First-principles data

We ran PET-OMAD-S (machine-learned potential) on ZrWO5 (I4mm, #107) and found that its cell volume (Z = 2) is 272.6 Å³ and its volume per atom is 19.47 Å³.

When Sr2SnSe3 (P-3m1, #164) is calculated with PET-OMat-S (machine-learned potential), the unit-cell volume (6 atoms) is 182.7 Å³.

When W2NiCuAl4 (Pmmm, #47) is calculated with GGA-PBEsol, the unit cell volume is 109.6 Å³ and the number of formula units Z is 1.

We ran GGA-PBE on ordered CdTe0.75Se0.25 (P-43m, #215) and found that its cell volume V is 276.6 Å³ and its number of atoms in the cell is 8.

When LaYAl2O6 (P4/mmm, #123) is calculated with GGA-PBE, the unit cell volume is 107.1 Å³ and the number of formula units Z is 1.

We ran LDA on RuTaTe4 (P2/m, #10) and found that its unit cell volume is 147.9 Å³ and its number of atoms in the cell is 6.

When Rb4U3PuTe8 (R-3m, #166) is calculated with r²SCAN+rVV10, the unit cell volume (hexagonal axes, 48 atoms) is 1861 Å³.

When Co2NiSn (F-43m) is calculated with MACE-MPA-0 (machine-learned potential), the unit-cell volume (16 atoms) is 209.9 Å³.